We ran r2SCAN+rVV10 on AsCuIn2Te2 (space group No. 9) and found that its magnetization M is 0.00 Bohr magnetons per atom.
We ran r2SCAN+rVV10 on amorphous 63ZrO2–23SiO2–14BaO (mol%) (remark: a learned potential made the glass; this method failed its lab check; its conductivities tend to be low) and found that its Allen–Feldman thermal conductivity κAF at T = 600 K is 0.866 W m-1 K-1.
We ran r²SCAN on Ca9N2Sn3 (space group No. 164) and found that its number of electrons outside the atoms per formula unit is 0.48.
When F6MoNa (space group No. 12) is calculated with r2SCAN+U, the nearest-neighbour bond length d(Mo–F) is 1.88 Å and the nearest-neighbour bond length d(Na–F) is 2.25 Å.
When ClHITb (space group No. 160) is calculated with r2SCAN+rVV10, the formation energy from the elements is -1.76 eV/atom.
We ran r²SCAN on Pt2Zr5N4 (space group P-3m1) and found that its ρ is 9.81 g cm⁻³, its energy above the convex hull of competing phases is 174 meV/atom, its cohesion energy is 6.92 eV/atom and its electronic density of states at the Fermi level N(EF) is 0.36 per eV per atom.
When Cs2KYAs2 (space group Ibam) is calculated with r2SCAN+rVV10, the energy above hull (E_hull) is 0.0 meV/atom, the cohesion energy is 3.09 eV/atom and the ρ is 3.94 g cm⁻³.
We ran r2SCAN+U on a Mn4O12Sr7(010) slab (space group No. 14) (outermost layer O, subsurface O, SrMn and O) and found that its offset of occupied surface levels above the VB edge is 0.10 eV, its offset of the empty surface band minimum below the bulk CBM is 1.52 eV and its isotropic surface stress f (tensile positive) is -1.3 N/m.
We ran r²SCAN on Ge12Pt4Sr (space group No. 204) and found that its unscreened plasma frequency is 3.46 eV, its root mean square (RMS) electron velocity on the Fermi surface is 4.20 ×10⁵ m/s and its ρλ is 19.2 ×10⁻¹⁶ Ω m².
Experiment gives AlMgO5P (α, monoclinic) a density of 2.708 g/cm³ (298 K, calculated from X-ray cell). We ran r²SCAN on AlMgO5P (space group No. 14) and found that its energy above hull (E_hull) is 0.0 meV/atom, its cohesion energy is 5.81 eV/atom and its ρ is 2.72 g cm⁻³.
When BaPb2GaO4F (space group I4/mcm) is calculated with r²SCAN, the formation energy from the elements is -2.10 eV/atom.
When La2SbSe5 (space group No. 55) is calculated with HSE, the theoretical bandgap is 0.00 eV.
When Hf2N4Zr (space group No. 62) is calculated with r2SCAN+rVV10, the formation energy from the elements is -1.93 eV/atom.
When CoPdZnZr2 (space group No. 11) is calculated with r²SCAN (remark: metallic, and in good metals electrons carry most of the heat), the K/G is 3.70, the longitudinal sound velocity is 4.63 km s⁻¹, the speed of sound (transverse waves) is 2.07 km s⁻¹, the average sound velocity is 2.33 km s⁻¹, the TD is 270 K and the glass limit of κ_lat is 0.74 W m-1 K-1.
We ran r²SCAN on Ir3La2Si4Ti (space group No. 115) and found that its DOS at EF is 0.68 per eV per atom.
When amorphous SiO2/largely crystalline HfO2 with an oxide layer whose cations are 75% Na and 25% Sn is calculated with r²SCAN (remark: a learned potential made the glass), the Vth shift is -1.238 V, the increase in total thickness (Δd) is 1.842 Å and the E_form per cation w.r.t. crystalline oxide is -0.881 eV.
When Bi3Ga3Sc10 (space group No. 189) is calculated with r²SCAN, the Sc 3d PDOS per atom integrated over occupied states is 1.8, the occupied Sc 3d band center relative to the Fermi level is -1.47 eV, the Ga 4s PDOS per atom integrated over occupied states is 1.3, the occupied Ga 4s band center relative to the Fermi level is -6.21 eV, the Ga 4p PDOS per atom integrated over occupied states is 2.9 and the occupied Ga 4p band center relative to the Fermi level is -1.71 eV.
We ran r2SCAN+rVV10 on PtTeSe on SnS and found that its interlayer adhesion energy is 21.90 meV/Å², its interfacial distance is 3.14 Å and its interface dipole is 0.479 eV.
When NbRhP2 (space group Pnma) is calculated with r²SCAN, the K0 is 196 GPa.
We ran HSE on Bi4MgO8 (space group No. 2) and found that its theoretical bandgap is 1.71 eV.
Experimentally, CaSe4Y2 (Yb3Se4 type) has a density of 4.47 g/cm³ (X-ray). When CaSe4Y2 (space group No. 10) is calculated with r²SCAN, the ρ is 4.46 g cm⁻³, the energy above the convex hull of competing phases is 14 meV/atom and the cohesion energy is 5.15 eV/atom.
We ran GGA-PBEsol on Cd3BeS4 (space group R-3m) (remark: doubtful: the gap is so narrow that the bands may be inverted) and found that its conduction-band effective mass is 0.27 m_e.
When a H–Zr defect pair (H_{i}–Zr_{Al}) in corundum (Al2O3) is calculated with PBE0, the transition level (0/+2) above Ev is 4.64 eV, the acceptor level (−1/0) above Ev is 7.36 eV and the double acceptor level (−2/−1) above Ev is 8.39 eV.
When a CMgZr2(10-10) slab (space group No. 194) (outermost layer Mg (out of MgZr2), subsurface 2 Zr (out of MgZr2) and 2 C) is calculated with r²SCAN, the specific surface energy is 1.57 J m⁻².